Computed values

r²SCAN run on orthorhombic disilicon dinitride oxide, interstitial W (W_i) diffusion, +2 charge state, unpaired electrons: 2 (remark: If the spin changes on the way, to 4 unpaired electrons, the barrier in r2SCAN could be as low as 0.76 eV; If the spin changes on the way, to 4 unpaired electrons, the barrier in HSE06 could be as low as 0.77 eV) finished: migration barrier along [0 0 1] = 0.97 eV
r²SCAN run on TaNbN [P-3m1, no. 164], (11-20) surface plane, d_slab = 9.3 Å finished: workfunction = 3.6 eV
r²SCAN+rVV10 run on PtI2Cl2 [Cmmm] finished: formation energy per atom = -0.5 eV atom⁻¹
r²SCAN run on Cu2SiO5 [P-1, no. 2] finished: formation energy per atom = -1.5 eV atom⁻¹
r²SCAN run on Rb3K(SeO3)2 [P-3m1] finished: electron effective mass = 1.80 m_0
r²SCAN+rVV10 with HSE06 band edges run on β-GaS [P63/mmc], S vacancy finished: E(0/-) - E_VBM = 1.64 eV, E_CBM - E(0/-) = 0.76 eV, E(-/2-) - E_VBM = 2.06 eV, E_CBM - E(-/2-) = 0.33 eV
HSE06 run on WSe1.767Te0.233 [P63/mmc, no. 194], chemically disordered alloy finished: computed electronic band gap Eg with SOC included = 1.42 eV, computed Eg (direct) = 1.86 eV, computed bandgap bowing coefficient b = -0.06 eV
r²SCAN run on Pr3NiGa10 [Pmmm] finished: ωp = 3.6 eV, vF,rms = 0.64 ×10⁶ m/s, sum of the spin-up and spin-down DOS at the Fermi energy = 0.24 per eV per atom, Eliashberg coupling constant λ = 0.39, transport electron-phonon coupling constant = 0.40, λtr-weighted median phonon energy = 11 meV
r²SCAN run on LaYIr4 [F-43m, no. 216] finished: optical reflectivity R at 450 nm = 59 %, optical reflectivity R at 550 nm = 62 %, optical reflectivity R at 633 nm = 70 %, optical reflectivity R at 650 nm = 70 %
r²SCAN+rVV10 with HSE06 band edges run on Janus SnSeS [P3m1], interstitial H, in the growth that favours it most (remark: further charges may be stable) finished: formation energy ΔEf with the Fermi level at the center of the bandgap = 0.68 eV
r²SCAN run on V5B2Sb [I4/mcm, no. 140] finished: resistivity–mean free path product along the worst axis = 37.6 ×10⁻¹⁶ Ω m²
PBEsol run on rocksalt indium mononitride [Fm-3m, no. 225], uniaxial [110] strain of -1.5% finished: lowest zone-center optical phonon frequency (negative if imaginary) = 245.1 1/cm
r²SCAN run on Nb5Ga2Sn [Fmmm] finished: optical absorption per unit volume of a small spherical particle in water between 400 and 700 nm = 12 μm²/μm³, optical absorption per unit volume of a small spherical particle in water between 700 and 1350 nm = 4.6 μm²/μm³
r²SCAN run on Nb3VMn8 [P1, no. 1] finished: elastic constant C44 = 94.5 GPa, elastic constant C55 = 87.3 GPa, elastic constant C66 = 84.7 GPa, elastic constant C14 = -4.4 GPa, elastic constant C15 = -3.5 GPa, elastic constant C16 = -1.6 GPa
r²SCAN with HSE06 band edges run on NdBi2O4I [P4/mmm, no. 123], substitutional Te impurity at the I site, defect formation energy minimized over growth conditions finished: formation energy ΔEf with the Fermi level at the center of the bandgap = 0.51 eV
r²SCAN run on CoAuS2 [P2/c] finished: splitting of the top two valence bands = 0.72 eV